We ran r²SCAN on rhombohedral HfAg₆F₁₂ (R-3, #148) and found that its energy above the hull (EAH) is 28 meV/atom, its cohesive energy of the solid is 3.77 eV per atom, its electronic density of states at the Fermi level N(EF) is 0.46 per eV per atom, its unrenormalized Sommerfeld coefficient γ0 is 20.5 mJ/(mol K²), its ρ is 6.03 g/cc and its formation energy per atom including spin-orbit coupling is -1.971 eV per atom.
We ran r²SCAN on Ca3Pt3Ga (Cmcm) and found that its energy above the hull (EAH) is 33 meV/atom, its cohesive energy of the solid is 4.73 eV per atom, its electronic density of states at the Fermi level N(EF) is 0.39 per eV per atom, its unrenormalized Sommerfeld coefficient γ0 is 6.51 mJ/(mol K²), its ρ is 8.40 g/cc and its formation energy per atom including spin-orbit coupling is -0.967 eV per atom.